Simulation summary

DFT-r2SCAN run on BaCu2Zn3 (P6/mmm) finished: interband contribution to ε_2 at 3 eV = 6.9, interband contribution to ε_2 at 5 eV = 4.5
DFT-r2SCAN run on SrNiHfS3 (P2_1/m) (remark: metallic, and in good metals electrons carry most of the heat) finished: ratio of bulk modulus to shear modulus = 1.90, longitudinal acoustic velocity = 4.75 km s⁻¹, transverse elastic wave velocity v_t = 2.64 km s⁻¹, Debye-averaged speed of sound = 2.94 km s⁻¹, Debye temperature (Θ_D) = 323 K, amorphous limit of the lattice thermal conductivity = 0.76 W m-1 K-1